DFT results

r2SCAN shifted to the HSE06 gap run on Hg2Mo5O16 (P2/c) finished: refractive index at 589 nm (along b) = 2.25, refractive index at 589 nm (at 49° from c) = 2.36, refractive index at 589 nm (at 29° from a) = 2.51
r2SCAN+rVV10 shifted to the HSE06 gap run on CsKTl2Br4 (P2/m, monoclinic) finished: refractive index at 589 nm (nearly perpendicular to the bc plane) = 1.92, refractive index at 589 nm (along b) = 1.93, refractive index at 589 nm (at 6° from c) = 1.93
r2SCAN+rVV10 shifted to the HSE06 gap run on SrZnPBr (R-3m) finished: refractive index at 589 nm (across c) = 2.73, refractive index at 589 nm (along c) = 2.50
r2SCAN shifted to the HSE06 gap + SOC run on Bi2GeO5 (C2/c) finished: refractive index at 589 nm (at 47° from a) = 2.29, refractive index at 589 nm (along b) = 2.30, refractive index at 589 nm (at 15° from c) = 2.35
r2SCAN+U shifted to the HSE06 gap run on trirutile LiFe2F6 (P42nm, tetragonal) finished: refractive index at 589 nm (across c) = 1.61, refractive index at 589 nm (along c) = 1.57
r2SCAN shifted to the HSE06 gap run on Na2Cu2NpSe4 (C2/m, monoclinic) finished: refractive index at 589 nm (perpendicular to the ab plane) = 2.75, refractive index at 589 nm (along b) = 3.06, refractive index at 589 nm (along a) = 3.66
r2SCAN+rVV10 shifted to the HSE06 gap run on K2NaBAs2 (C2/m) finished: refractive index at 589 nm (along b) = 2.13, refractive index at 589 nm (perpendicular to the ab plane) = 2.69, refractive index at 589 nm (along a) = 2.94
r2SCAN shifted to the HSE06 gap run on Cu2GeSe3 (Cmc21, orthorhombic) finished: refractive index at 589 nm (along a) = 3.28, refractive index at 589 nm (along b) = 3.15, refractive index at 589 nm (along c) = 3.26
r2SCAN shifted to the HSE06 gap run on Sr2InRuO6 (P21/c, monoclinic) finished: refractive index at 589 nm (at 50° from c) = 2.37, refractive index at 589 nm (at 37° from a) = 2.38, refractive index at 589 nm (at 33° from b) = 2.41
r2SCAN shifted to the HSE06 gap run on K3PuO4(OH)2·2H2O (P21/c, monoclinic) finished: refractive index at 589 nm (at 43° from c) = 1.64, refractive index at 589 nm (along b) = 1.78, refractive index at 589 nm (at 14° from a) = 1.83
r2SCAN shifted to the HSE06 gap run on K2Cd2O3 (P21/c, monoclinic) finished: refractive index at 589 nm (nearly perpendicular to the ab plane) = 2.16, refractive index at 589 nm (along b) = 2.26, refractive index at 589 nm (at 5° from a) = 2.27
r2SCAN+U shifted to the HSE06 gap run on Sr2FeGaO5 (Cmc21) finished: refractive index at 589 nm (along a) = 2.05, refractive index at 589 nm (along b) = 2.00, refractive index at 589 nm (along c) = 1.94
r2SCAN shifted to the HSE06 gap + SOC run on TlInAt2 (R-3m, rhombohedral) finished: refractive index at 589 nm (across c) = 3.92, refractive index at 589 nm (along c) = 3.93
r2SCAN shifted to the HSE06 gap run on SrIn2SnO6 (R3, rhombohedral) finished: refractive index at 589 nm (across c) = 2.02, refractive index at 589 nm (along c) = 1.98
r2SCAN+U+rVV10 shifted to the HSE06 gap run on KLiFeCl5 (C2/c, monoclinic) finished: refractive index at 589 nm (at 13° from a) = 1.79, refractive index at 589 nm (along b) = 1.82, refractive index at 589 nm (at 33° from c) = 1.86
r2SCAN+rVV10 shifted to the HSE06 gap run on SrThAs2 (R-3m, rhombohedral) finished: refractive index at 589 nm (across c) = 3.63, refractive index at 589 nm (along c) = 3.13
r2SCAN shifted to the HSE06 gap run on Na4CaP6O18 (C2/c) finished: refractive index at 589 nm (at 46° from a) = 1.55, refractive index at 589 nm (along b) = 1.55, refractive index at 589 nm (at 40° from c) = 1.58 [observed: Na4CaP6O18 (phase not stated): refractive index = 1.518 (at 589 nm, least principal value)]
r2SCAN shifted to the HSE06 gap run on BeSnN2 (I-42d) finished: refractive index at 589 nm (across c) = 2.58, refractive index at 589 nm (along c) = 2.45
r2SCAN shifted to the HSE06 gap run on Ca2ZrTiN4 (P2/m, monoclinic) finished: refractive index at 589 nm (nearly perpendicular to the ab plane) = 3.56, refractive index at 589 nm (at 6° from a) = 3.83, refractive index at 589 nm (along b) = 3.83
r2SCAN shifted to the HSE06 gap + SOC run on CsKAu2 (Amm2, orthorhombic) finished: refractive index at 589 nm (along a) = 3.24, refractive index at 589 nm (along b) = 2.80, refractive index at 589 nm (along c) = 2.59
r2SCAN shifted to the HSE06 gap run on Na2AgTcF8 (Cmmm) finished: refractive index at 589 nm (along a) = 1.78, refractive index at 589 nm (along b) = 1.54, refractive index at 589 nm (along c) = 3.10
r2SCAN shifted to the HSE06 gap run on Li2DyNpO6 (R-3, rhombohedral) finished: refractive index at 589 nm (across c) = 2.17, refractive index at 589 nm (along c) = 2.13
r2SCAN+rVV10 shifted to the HSE06 gap run on Sr5GeBi2 (Pnma, orthorhombic) finished: refractive index at 589 nm (along a) = 3.84, refractive index at 589 nm (along b) = 3.96, refractive index at 589 nm (along c) = 3.79
r2SCAN shifted to the HSE06 gap + SOC run on PbCdCl4 (C2/m, monoclinic) finished: refractive index at 589 nm (nearly perpendicular to the bc plane) = 1.98, refractive index at 589 nm (along b) = 2.06, refractive index at 589 nm (at 7° from c) = 2.11
r2SCAN shifted to the HSE06 gap run on PbBi2F8 (C2/m, monoclinic) finished: refractive index at 589 nm (at 24° from c) = 1.84, refractive index at 589 nm (at 12° from a) = 1.87, refractive index at 589 nm (along b) = 1.87
r2SCAN+U+rVV10 shifted to the HSE06 gap run on Co3CrO8 (C2/m, monoclinic) finished: refractive index at 589 nm (at 17° from a) = 2.48, refractive index at 589 nm (at 49° from c) = 3.22, refractive index at 589 nm (along b) = 3.34
r2SCAN shifted to the HSE06 gap run on Bi4V2O11 (P-1, triclinic) finished: refractive index at 589 nm (at 45° from b) = 2.38, refractive index at 589 nm (at 39° from a) = 2.45, refractive index at 589 nm (at 11° from c) = 2.48
r2SCAN+U shifted to the HSE06 gap run on NaFe2F6 (P42nm, tetragonal) finished: refractive index at 589 nm (across c) = 1.55, refractive index at 589 nm (along c) = 1.57
r2SCAN+U+rVV10 shifted to the HSE06 gap run on TiOF (Pmmn, orthorhombic) finished: refractive index at 589 nm (along a) = 1.88, refractive index at 589 nm (along b) = 2.11, refractive index at 589 nm (along c) = 1.81
r2SCAN shifted to the HSE06 gap run on Na2PdRh2Se6 (C2/m, monoclinic) finished: refractive index at 589 nm (nearly perpendicular to the ab plane) = 2.33, refractive index at 589 nm (along b) = 3.64, refractive index at 589 nm (at 5° from a) = 3.97
r2SCAN shifted to the HSE06 gap run on Na2Cr2SbS6 (C2/m, monoclinic) finished: refractive index at 589 nm (perpendicular to the ab plane) = 2.59, refractive index at 589 nm (along a) = 3.40, refractive index at 589 nm (along b) = 3.43
r2SCAN shifted to the HSE06 gap run on CsGe (I41/acd, tetragonal) finished: refractive index at 589 nm (across c) = 3.72, refractive index at 589 nm (along c) = 3.45